First-principles data

According to r²SCAN, Sn2C3 (I-4m2) has a cell volume V (Z = 4) of 279.0 Å³ and a volume per atom of 13.95 Å³.

According to r²SCAN, Sr2CoSbN (P4/mmm) has a unit cell volume (5 atoms) of 115.6 Å³.